{"formula": "Ba5Ca4", "sg": "I4/mmm, tetragonal", "xc": "DFT (r2SCAN)", "net magnetic moment μ [μ_B/atom]": 0.06}
{"formula": "Cu2ZnSiSeS3", "sg": "P1, triclinic", "xc": "DFT (r2SCAN)", "ρ_calc [g/cm^3]": 4.40, "decomposition energy ΔE_d (compound minus competing phases) [meV per atom]": 5, "cohesive energy per atom [eV per atom]": 3.79}
{"formula": "Y6Pd5Ga", "sg": "Cmmm, orthorhombic", "xc": "DFT (r2SCAN)", "reflectance dip wavelength [nm]": 420, "reflectance at the dip [%]": 28}
{"formula": "Cu3HfTe4", "sg": "P-43m", "xc": "r²SCAN+rVV10", "shear modulus G [GPa]": 18.1, "modulus of elasticity [GPa]": 46.8, "Poisson ratio": 0.29, "ρ_calc [g/cm^3]": 7.06, "bulk modulus [GPa]": 37.2, "universal anisotropy": 0.01}
{"formula": "CuInSeS", "sg": "I2_12_12_1, orthorhombic", "xc": "r²SCAN+SOC", "remark": "The undoped crystal's own electrons and holes change the coefficient by 10 μV/K or more up to 10¹⁸ per cm³ at 300 K, up to 10¹⁹ at 600 K and up to 10²⁰ at 900 K, and the second set's often at heavier doping and lower temperature too. Those values, of which some even have their sign reversed, hang on the gap, and on giving electrons and holes the same relaxation time. r2SCAN usually makes a gap too narrow. HSE06 gives these bands a gap of 0.97 eV", "σ/τ at zero doping and T = 300 K [×10¹⁸ per Ω m s]": 0.036, "σ/τ at zero doping and T = 600 K [×10¹⁸ per Ω m s]": 0.57, "σ/τ at zero doping and T = 900 K [×10¹⁸ per Ω m s]": 1.7}
{"formula": "C2H8CuMoN2O4", "sg": "P2_1/c, monoclinic", "xc": "r²SCAN+rVV10 shifted to the HSE06 gap", "refractive index at 589 nm for light polarized nearly perpendicular to the ab plane": 1.78, "principal refractive index at 589 nm (8° from a)": 1.81, "refractive index along the b axis at 589 nm": 1.81}
{"formula": "KNiTiS3", "sg": "P2_1/m, monoclinic", "xc": "r²SCAN shifted to the HSE06 gap", "principal refractive index at 589 nm (28° from a)": 2.54, "refractive index n at 5° from [010] (λ = 589 nm)": 3.40, "principal index of refraction at λ = 589 nm with vibration direction 51° from c": 3.94}
{"formula": "CaAl2SiO6", "sg": "Cc, monoclinic", "case": "free holes", "xc": "r²SCAN+SOC", "remark": "The holes are so heavy that they may hop rather than move in bands, which the calculation assumes", "900 K Seebeck coefficient when doped to 1e+18 carriers per cubic centimeter [μV/K]": 877, "900 K Seebeck coefficient when doped to 1e+19 carriers per cubic centimeter [μV/K]": 679, "900 K Seebeck coefficient when doped to 1e+20 carriers per cubic centimeter [μV/K]": 480, "900 K Seebeck coefficient when doped to 1e+21 carriers per cubic centimeter [μV/K]": 281}